[DFT-r2SCAN] O12 Y6 Zr1 (R3̄): phonon entropy at 50 K = 17 J/(mol K), phonon entropy at 100 K = 82 J/(mol K), phonon entropy at 200 K = 243 J/(mol K), phonon entropy at 298 K = 384 J/(mol K), phonon entropy at 600 K = 678 J/(mol K), phonon entropy at 1000 K = 912 J/(mol K)